formula; space group; method; result
Lu2Cu2SrPbSe6; Amm2; PET-OMat-S (machine-learned potential); "unit cell volume 573.7 Å³; number of atoms in the cell 24; volume per atom 23.90 Å³"
Ga3GeSbAs2; Imm2; DFT (r2SCAN); unit cell volume (Z = 4) 684.3 Å³
PtF2; P42/mnm; DFT (r2SCAN); "volume of the unit cell 83.72 Å³; number of atoms in the cell 6"
La2Al3Sn; Pmm2; PET-OMat-S (machine-learned potential); unit cell volume (Z = 1) 156.6 Å³
Ti4Ta2In3C3; C2/c; DFT (r2SCAN); unit cell volume (48 atoms) 728.6 Å³
AuScO2; R-3m; DFT (PBE); "cell volume (hexagonal axes, Z = 3) 170.2 Å³; volume per atom 14.18 Å³"
Nb2CAl; R-3m; DFT (r2SCAN); conventional cell volume (hexagonal axes, 12 atoms) 177.5 Å³
LiIn5Se4S4; F-43m; r2SCAN+rVV10; "cell volume V 1363 Å³; number of atoms in the cell 56"
YC; C2/m; r2SCAN+rVV10; "unit cell volume 286.2 Å³; number of atoms in the cell 16; volume per atom 17.89 Å³"
Co3Pt3Ni2; R3m; MACE-MPA-0 (machine-learned potential); unit-cell volume (hexagonal axes, Z = 3) 315.4 Å³
ReSTe; R3m; PBE+D3(BJ); "unit cell volume (hexagonal axes) 177.1 Å³; number of formula units Z 3"
BaAl2Te4; P4/nbm; DFT (LDA); "volume of the unit cell 459.0 Å³; number of formula units Z 2"
As4TeSe5; P1; DFT (r2SCAN); volume of the conventional unit cell (10 atoms) 319.1 Å³
CPNF2; P21/m; r2SCAN+rVV10; cell volume V (Z = 2) 154.2 Å³
CsCrPuCl6; C2; r2SCAN+U+rVV10; "unit cell volume 611.8 Å³; number of formula units Z 2"
Bi2VSbO8; P-1; DFT (PBE); unit cell volume (Z = 1) 158.8 Å³
WV2TaC4; Pmm2; hybrid DFT (HSE06); "cell volume 77.87 Å³; number of atoms in the cell 8"
SeBr4; P212121; PET-OMAD-S+D3(BJ) (machine-learned potential); unit-cell volume (Z = 4) 560.6 Å³
CoScF6; C2; r2SCAN+U; "conventional cell volume (32 atoms) 429.4 Å³; volume per atom 13.42 Å³"
La2NiO4; Cmce; r2SCAN+U; conventional cell volume (28 atoms) 382.2 Å³
La4As; Pm-3m; hybrid DFT (HSE06); "unit-cell volume (Z = 1) 200.6 Å³; volume per atom 40.11 Å³"
CsMo2O2(PO4)(P2O7); P2/c; r2SCAN+U; "conventional cell volume 575.3 Å³; number of atoms in the cell 38; volume per atom 15.14 Å³"
NbTiCN; Cm; DFT (PBEsol); "unit cell volume (8 atoms) 81.74 Å³; volume per atom 10.22 Å³"
InSb2O4Br; P4/mmm; DFT (PBEsol); conventional cell volume (Z = 1) 123.7 Å³